Pd9Al16 (Fm-3m) by DFT-r2SCAN => volume of the unit cell 1663 Å³, number of formula units Z 4
Na3Sr2CaAsSb2 (Amm2) by PET-OMat-S (machine-learned potential) => volume of the unit cell (18 atoms) 538.0 Å³
Al2VO4 (R-3m) by DFT-r2SCAN => volume of the unit cell (hexagonal axes, 21 atoms) 224.9 Å³
NbW3Se7Te (P3m1) by vdW-DF-cx => volume of the unit cell 251.5 Å³, number of formula units Z 1, volume per atom 20.96 Å³
In2BiTe (P4/mmm) by DFT-PBEsol => volume of the unit cell 117.9 Å³, number of atoms in the cell 4
KNa2Au3BiSb (R3m) by DFT (LDA) => volume of the unit cell (hexagonal axes, 24 atoms) 590.2 Å³
Mn3Pt (Pm-3m) by MACE-MPA-0 (machine-learned potential) (remark: not the ground state) => volume of the unit cell 53.91 Å³, number of formula units Z 1
Li2Ag (P6/mmm) by DFT-PBEsol => volume of the unit cell (3 atoms) 46.85 Å³
B1 CdSe by DFT-r2SCAN => volume of the unit cell (8 atoms) 184.3 Å³
Nb3C2Se (P63/mmc) by DFT-PBEsol => volume of the unit cell 155.4 Å³, number of formula units Z 2
NbNiGa (Cmcm) by DFT-r2SCAN => volume of the unit cell (Z = 8) 334.3 Å³, volume per atom 13.93 Å³
VAu2 (Cmcm) by r²SCAN0 => volume of the unit cell 205.1 Å³, number of atoms in the cell 12
Li3Cu4NiO8 (C2/m) by r²SCAN+U => volume of the unit cell 289.6 Å³, number of atoms in the cell 32
K2WO4 (C2/m) by B3LYP => volume of the unit cell 541.2 Å³, number of formula units Z 4, volume per atom 19.33 Å³
MgCd3Ga5 (Fmm2) by vdW-DF3-opt2 => volume of the unit cell (36 atoms) 712.6 Å³, volume per atom 19.79 Å³
C17H13ClN2O (P-1) by r²SCAN+rVV10 => volume of the unit cell 706.5 Å³, number of formula units Z 2, volume per atom 10.39 Å³
Co6Pt18BP3 (P4/mmm) by DFT-r2SCAN => volume of the unit cell (28 atoms) 403.2 Å³
BaAuSn (P63/mmc) by r²SCAN+SOC => volume of the unit cell (Z = 2) 191.7 Å³
BaCaOSe (P63mc) by DFT (LDA) => volume of the unit cell (8 atoms) 206.7 Å³
PbGeP2 (R3m) by rev-vdW-DF2 => volume of the unit cell (hexagonal axes) 333.5 Å³, number of formula units Z 3
Zr2TiIn3 (Cmmm) by DFT-r2SCAN => volume of the unit cell (12 atoms) 253.3 Å³
Mg6RhPt5 (Cmmm) by PET-MAD-S 1.6 (machine-learned potential) => volume of the unit cell 367.0 Å³, number of atoms in the cell 24, volume per atom 15.29 Å³
CaMg2Bi2 (P-3m1) by DFT-r2SCAN => volume of the unit cell (Z = 1) 150.4 Å³
LaMgPS (R-3m) by DFT-PBEsol => volume of the unit cell (hexagonal axes) 570.0 Å³, number of formula units Z 6